GaAgAu2 (space group No. 139) by PET-OMat-S (machine-learned potential) (remark: doubtful: it relaxed to a cell whose proportions differ from the given one's by over 8%) -> volume of the conventional unit cell (8 atoms) 141.4 Å³